MgGeF6 (R-3, no. 148), (10-11) slab, top layer half a plane of Mg, then F, from the bulk band edges by HSE06 -> E_vac − E_CBM 3.67 eV
BaMn2F6 (P-31m, no. 162), (10-10) slab, top layer 2 F, then Mn, from the bulk band edges by r2SCAN+U -> E_vac − E_CBM 2.18 eV
AgZn2InTe4 (I-42m, no. 121), (001) slab, top layer half a plane of Zn, then 2 Te, from the bulk band edges by HSE06 -> E_vac − E_CBM 3.78 eV
TiNb3O6 (R-3), (21-34) surface, ending in TiO2 (out of TiNb3O6) over NbO2 (out of TiNb3O6), TiNb2O4 (out of TiNb3O6), Nb3O4 (out of TiNb3O6) and TiNb3O6, from the bulk band edges by r2SCAN+U -> E_vac − E_CBM 3.30 eV
γ-In2Se3, (10-10) slab, top layer Se, then half a plane of Se, 2 In, half a plane of Se and Se, from the bulk band edges by HSE06 -> E_vac − E_CBM 4.03 eV; vs measured: In2Se3 (α): surface electron affinity = 3.6 eV (nanostructure, 57 nm thick nanosheet)
AgZnGaTe3 (Cm, no. 8), (010) slab, thickness t = 6.5 Å by AM05 -> E_vac − E_CBM 3.71 eV
Ga4SnSb2Se (I-42m, no. 121), (110) slab, top layer half a plane of Ga2Sb2, then Ga2SnSe, from the bulk band edges by r2SCAN+rVV10 -> E_vac − E_CBM 4.54 eV
RuIn3 (P4_2/mnm, no. 136), (001) slab, top layer half a plane of In, then RuIn, from the bulk band edges by r²SCAN -> E_vac − E_CBM 4.01 eV
In2O(PO4) (P-1), (10-2) surface, ending in O over O and O, from the bulk band edges by r²SCAN -> E_vac − E_CBM 3.95 eV
BaSb2B4O12 (C2/c, no. 15), (001) slab, top layer half a plane of Sb, then O, from the bulk band edges by HSE06 -> E_vac − E_CBM 2.57 eV
CuAlSSe (Cc, no. 9), (010) slab, thickness t = 15.3 Å by HLE16 -> E_vac − E_CBM 4.43 eV
SnZrBr6 (C2/m), sheet, 1 layer by MGGAC -> E_vac − E_CBM 4.48 eV
In3Ga3S2Te4 (Cm, no. 8), two-dimensional crystal, layer count 1 by rVV10 -> E_vac − E_CBM 4.41 eV
Ba2Cu2Cd2S5 (C2/m, no. 12), (100) slab, top layer Ba, then S, from the bulk band edges by r²SCAN -> E_vac − E_CBM 2.35 eV
SrCaMo2O8 (I-4m2, no. 119), (101) slab, top layer Ca, then 2 O, from the bulk band edges by HSE06 -> E_vac − E_CBM 2.13 eV
VSiF6 (R-3), (01-12) surface, ending in F over 2 F, from the bulk band edges by r2SCAN+U -> E_vac − E_CBM 1.96 eV
Mg2AgAlS4 (I-42m, no. 121), (100) slab, thickness t = 14.2 Å by PBEsol -> E_vac − E_CBM 4.73 eV
Ga6Te2Se3S (Cm, no. 8), two-dimensional crystal, layer count 1 by SCAN+rVV10 (remark: doubtful) -> E_vac − E_CBM 3.69 eV
AgFe2Mo3O12 (P-1, no. 2), (100) slab, top layer O, then O and Ag, from the bulk band edges by r2SCAN+U -> E_vac − E_CBM 5.41 eV
ScOBr (Pmmn, no. 59), two-dimensional crystal, layer count 1 by HSE06+D3(BJ) -> E_vac − E_CBM 3.27 eV
α-Cu(IO3)2, (001) slab, top layer I, then O and O, from the bulk band edges by r²SCAN -> E_vac − E_CBM 4.45 eV
NiP2O6 (C2/c, no. 15), (001) slab, top layer half a plane of O, then half a plane of Ni, P, O, half a plane of O and O, from the bulk band edges by r2SCAN+U -> E_vac − E_CBM 4.35 eV
Sr2FeNbO6 (P2_1/c, no. 14), (010) slab, thickness t = 5.6 Å by r2SCAN+rVV10 (remark: not the ground state) -> E_vac − E_CBM 2.57 eV
C8H7CoN3O2S2 (P-1, no. 2), (010) slab, top layer H (out of HN), then H, S, half a plane of C, H (out of CH2), CHO (out of C3HO), 2 C (out of C3HO), N, CH (out of CH2), half a plane of C, H, N (out of HN) and CS, from the bulk band edges by r2SCAN+rVV10 -> E_vac − E_CBM 4.24 eV